Compound & Space group & Functional & Result \\
\hline
Al6 Cu2 Nb3 Ti1 & R3m & r²SCAN & cell volume (hexagonal axes, 36 atoms) 542.2 Å³; volume per atom 15.06 Å³ \\
pyrite-type RuS2 & Pa-3 & MS2 & cell volume 178.8 Å³; number of formula units Z 4; volume per atom 14.90 Å³ \\
In2GaP3 & I-4m2 & WC & cell volume (Z = 2) 288.3 Å³ \\
Al1 Au1 Ti1 Zn1 & P2/m & HSE06 & cell volume (4 atoms) 62.81 Å³ \\
Lu3Al & P63/mmc & r²SCAN & cell volume (8 atoms) 197.0 Å³ \\
BaHfF$_{6}$ (barium hexafluorohafnate) & Cmme & r²SCAN & cell volume (32 atoms) 474.9 Å³ \\
CdSO4 & Cmcm & PBEsol & cell volume (24 atoms) 292.4 Å³ \\
Hf1 Ni2 Zn1 & P4/mmm & rVV10 & cell volume 57.94 Å³; number of formula units Z 1; volume per atom 14.48 Å³ \\
Cl3 Cs4 P1 Sn1 & P$\bar{6}$m2 & PET-MAD-S 1.6 (machine-learned potential) & cell volume (Z = 1) 419.2 Å³ \\
Zr2NiPtGe2 & P-4m2 & PBEsol & cell volume (18 atoms) 321.7 Å³ \\
Hf1 Ni2 Si1 & P6$_{3}$/mmc & r²SCAN & cell volume 107.6 Å³; number of atoms in the cell 8 \\
Ga1 In1 Te3 & P6$_{3}$/mmc & PBE & cell volume 332.3 Å³; number of atoms in the cell 10 \\